Calculations on Sc2ZrCu3Al3 (space group Amm2) with r2SCAN meta-GGA yield a width of hyperbolic range of 0.00 eV and a mean interband ε2 from 800 to 2500 nm of 38.

With r²SCAN+rVV10, we obtain for RuO₂(100) [P4₂/mnm] on a LaSF(001) [P4/nmm] substrate, coincidence cell 2 a shortest distance across of 1.65 Å and an interface dipole of 0.466 eV.

With HSE06 hybrid DFT, we obtain for Rb₄Y₃PaS₈ (space group R3̄m) a calculated band gap of 0.0 eV.

Calculations on RaAgSH (space group P4/nmm) with HSE06 hybrid DFT yield a calculated smallest direct gap of 2.397 eV and a hole mass (harmonic mean over directions) of 0.868 m_e.